Q: What does r2SCAN give for Ba2P6O17 (space group P21/c)?
A: The electric field gradient V_zz at Ba is -10.5 ×10²¹ V/m², the asymmetry parameter η of the Ba EFG tensor is 0.51, the Ba quadrupolar coupling magnitude is 60.1 MHz and the highest-frequency Ba NQR line is 31.3 MHz.

Task: estimate the r²SCAN+D3(BJ) result for HgZn3Te4 (space group Cm).
Answer: ΔE_f -0.4 eV atom⁻¹